r2SCAN meta-GGA run on Os2Ba3NaO9 (space group P63/mmc, hexagonal) finished: average spin moment per Os atom including induced moments = 1.49 μ_B
r2SCAN+rVV10 with HSE06 band edges run on HfSe3 (001)/LaAsTe (001) heterostructure finished: E_v(HfSe3) - E_v(LaAsTe) = -0.279 eV, E_c(HfSe3) - E_c(LaAsTe) = 0.0925 eV
HSE06 hybrid DFT run on C16H9NO6 (space group Pc, monoclinic) finished: calculated energy gap = 2.52 eV
DFT (PBEsol) run on WPb2CaO6 (space group C2/m, monoclinic) finished: relative permittivity ε_r (electronic contribution, averaged over directions) = 6.459, isotropically averaged refractive index n(λ → ∞) = 2.542
r2SCAN meta-GGA run on RhNiBa6 (space group R-3, rhombohedral) finished: m(Ni) = 0.14 μ_B, m(Rh) = 0.05 μ_B
r2SCAN meta-GGA run on CdPb2S3 (space group Immm, orthorhombic), biaxial ε_∥ = +3%, (001) plane finished: longest center-to-vertex distance in the Cd coordination polyhedron = 3.037 angstrom, strain along the (001) plane normal = -2.184 %
r2SCAN with HSE06 band edges run on SnTiBa2O6 (space group Fm-3m, cubic), La at the Ba position (remark: further charges may be stable) finished: PL FWHM (300 K, hole capture, initial charge 0) = 0.63 eV
r2SCAN meta-GGA run on TiCrAgSe4 (space group Ima2, orthorhombic) finished: electron effective mass along the c axis = 0.51 m_0, electron effective mass along the a axis = 1.2 m_0, electron effective mass along b = 3.4 m_0
r2SCAN+rVV10 run on HfB2 (0001) on HoAuSn (110) finished: shortest interatomic distance across the interface = 2.81 angstrom, interface dipole (ID) = 0.869 eV
r2SCAN meta-GGA run on Ga3ZnCu4La2 (space group P-4m2, tetragonal) (remark: metallic, and in good metals electrons carry most of the heat) finished: Pugh ratio (K/G) = 3.29, longitudinal sound velocity = 4.17 km/s, transverse sound velocity = 1.94 km/s, mean sound speed = 2.18 km/s, T_D = 247 K, amorphous limit of the lattice thermal conductivity = 0.65 W/(m·K)
r2SCAN meta-GGA run on CoYSi (space group Pnma, orthorhombic) finished: magnetic transition temperature (MFA) = 317 K, Curie–Weiss θ = -224 K
r2SCAN meta-GGA run on Al3O3N (space group Pnma, orthorhombic), for T = 300 K finished: median MFP of heat-carrying phonons = 120 nm, median group speed of heat-conducting phonon modes = 6.6 km/s, median lifetime of heat-carrying phonons = 18 ps
HSE06 + spin-orbit coupling run on junction between In0.0625Al0.9375As0.1875P0.8125 and In0.3125Ga0.6875As0.5P0.5, coherently strained to (001)-oriented GaAs finished: E_c(In0.3125Ga0.6875As0.5P0.5) - E_c(In0.0625Al0.9375As0.1875P0.8125) = 0.159 eV, E_v(In0.0625Al0.9375As0.1875P0.8125) - E_v(In0.3125Ga0.6875As0.5P0.5) = -0.604 eV, calculated band gap of In0.0625Al0.9375As0.1875P0.8125 = 1.903 eV, calculated band gap of In0.3125Ga0.6875As0.5P0.5 = 1.459 eV
r2SCAN meta-GGA run on Ru2CrSn (space group Fm-3m) finished: mean Bader charge on ruthenium atoms = -0.75 e, mean Bader charge on chromium atoms = 0.93 e, mean Bader charge on tin atoms = 0.57 e
r2SCAN meta-GGA run on rutile stannic oxide (space group P42/mnm, tetragonal), uniaxial [110] strain of -1.5% finished: E(ε) − E(0) = 3.440 meV per atom, uniaxial stress (tension positive) = -5.687 GPa
r2SCAN+rVV10 run on C12H8AgF6N6P (space group P-1, triclinic) finished: number of electrons in occupied 4d states per Ag atom = 9.8, occupied Ag 4d band centre relative to the VBM = -2.79 eV, number of electrons in occupied 2p states per C atom = 2.4, occupied C 2p band centre relative to the VBM = -5.95 eV, number of electrons in occupied 3p states per P atom = 0.8, occupied P 3p band centre relative to the VBM = -9.35 eV